(112̄1) hexagonal Ba₃Sb₂P surface (space group P6̄2m) by r²SCAN (remark: may be polar) -> surface energy 0.59 J/m2
Ni2Si on InAs(001) by r²SCAN -> interface energy 1.36 J/m²
tetragonal Au₂RhSc₃ (space group P4/mmm) by r²SCAN -> interband ε2 (0.5 eV) 54, interband ε2 (0.75 eV) 35, interband ε2 (1 eV) 21, interband ε2 (1.25 eV) 9.9, interband ε2 (1.5 eV) 7.2, interband ε2 (2 eV) 5.4
monoclinic V₂TiSe₄ (space group C2/m) by r²SCAN -> shear modulus 44.4 GPa, Young's modulus 111 GPa, Poisson ratio 0.24, density 5.57 g/cm³, hydrostatic bulk modulus 71.1 GPa, universal anisotropy index 0.62